TiSTe (P3̄m1, No. 164) by optB88-vdW => unit cell volume 146.8 Å³, number of formula units Z 2, volume per atom 24.47 Å³
Mg₂CdZn₂S₅ (I4̄m2, No. 119) by PET-MAD-S 1.6+D3(BJ) (machine-learned potential) => cell volume V 430.6 Å³, number of formula units Z 2
Be₄CrF₁₁ (Pmna, No. 53) by r2SCAN+U+rVV10 => unit-cell volume (64 atoms) 1069 Å³
ZrTi3V6Ir2 (R3m) by BEEF-vdW => unit cell volume (hexagonal axes) 557.7 Å³, number of formula units Z 3, volume per atom 15.49 Å³
rock-salt scandium nitride by LDA => unit-cell volume (Z = 4) 86.99 Å³
ZnInAlSe₄ (I4̄, No. 82) by r2SCAN+rVV10 => conventional cell volume 356.6 Å³, number of atoms in the cell 14
CsCl-type ruthenium aluminide by r2SCAN => cell volume (Z = 1) 26.51 Å³
wurtzite CuCl (P63mc) by PBE => unit cell volume (Z = 2) 80.25 Å³
MgCu₂Zn (P4/mmm, No. 123) by PBEsol => cell volume 53.82 Å³, number of formula units Z 1
Ir₂TaAl (I4/mmm, No. 139) by PBEsol => unit cell volume (Z = 2) 118.6 Å³
FeCuSbAsO₆ (R3, No. 146) by CHGNet 0.3.0 (machine-learned potential) => unit cell volume (hexagonal axes) 363.8 Å³, number of atoms in the cell 30, volume per atom 12.13 Å³
Ga₂PAs (Ima2, No. 46) by LDA => volume of the conventional unit cell 677.1 Å³, number of formula units Z 8, volume per atom 21.16 Å³
Mg₂TaN₃ (C2/c, No. 15) by r2SCAN => unit cell volume (24 atoms) 293.6 Å³
Au₅In (P4/mmm, No. 123) by HSE06 => conventional cell volume (6 atoms) 111.5 Å³
MgCuZn₂Se₄ (I4̄2m, No. 121) by PBEsol => unit-cell volume 361.7 Å³, number of atoms in the cell 16
Na₃Er₃ThTe₈ (R3̄m, No. 166) by r2SCAN+rVV10 => unit cell volume (hexagonal axes, 45 atoms) 1471 Å³
SrAu₂Zn₂ (P4/nmm, No. 129) by r2SCAN => volume of the unit cell 212.5 Å³, number of formula units Z 2, volume per atom 21.25 Å³
Ti₆OsSi (Pm3̄, No. 200) by r2SCAN => unit cell volume (8 atoms) 125.7 Å³
Mn₂Fe₅Co (Amm2, No. 38) by PET-OMat-S (machine-learned potential) => volume of the unit cell 181.2 Å³, number of formula units Z 2
TiRhSn (F4̄3m, No. 216) by PBE => unit cell volume 235.9 Å³, number of formula units Z 4
Ti₁₀PdPt (C2/m, No. 12) by EAM (force field) => unit cell volume 418.2 Å³, number of formula units Z 2
silver by PBEsol => volume of the unit cell (4 atoms) 66.56 Å³, volume per atom 16.64 Å³
Ga₃BSb₄ (P4̄m2, No. 115) by optB88-vdW => cell volume (Z = 1) 218.3 Å³, volume per atom 27.29 Å³
zinc hexafluorostannate (R3̄, No. 148) by PBEsol => cell volume V (hexagonal axes) 325.0 Å³, number of atoms in the cell 24
Bi₃SbS₆ (P2₁/m, No. 11) by r2SCAN+D4 => volume of the conventional unit cell (20 atoms) 523.0 Å³
CuPt₇Ge₂ (Cm, No. 8) by PBEsol => unit cell volume 311.7 Å³, number of atoms in the cell 20
wurtzite gallium antimonide by LDA => cell volume V (Z = 2) 110.3 Å³
BaLa₂O₃ (P3̄m1, No. 164) by r2SCAN => unit cell volume (6 atoms) 109.3 Å³
Ti₃Rh₄In (C2/m, No. 12) by PET-OMAD-S (machine-learned potential) => volume of the conventional unit cell (Z = 2) 239.3 Å³, volume per atom 14.96 Å³
rock-salt MgSe (Fm-3m) by r2SCAN+rVV10 => volume of the unit cell (8 atoms) 162.3 Å³
SrPd2As2 (I4/mmm) by SevenNet-l3i5 (machine-learned potential) => unit cell volume (Z = 2) 204.8 Å³
ZrHfNbN3 (P3m1) by optPBE-vdW => volume of the unit cell (Z = 1) 69.80 Å³